Calculated properties

| compound | symmetry | theory | result |
|---|---|---|---|
| orthorhombic ZrMoP | Pnma | DFT (r2SCAN) | unit cell volume 192.8 Å³; number of formula units Z 4 |
| hexagonal FeBi | P6/mmm | r2SCAN+rVV10 | conventional cell volume 128.2 Å³; number of formula units Z 3 |
| hexagonal BaPtBi | P-6m2 | DFT (r2SCAN) | conventional cell volume 94.17 Å³; number of atoms in the cell 3 |
| InAl2P3 | Cmc21 | MACE-MPA-0 (machine-learned potential) | volume of the unit cell (Z = 4) 542.1 Å³ |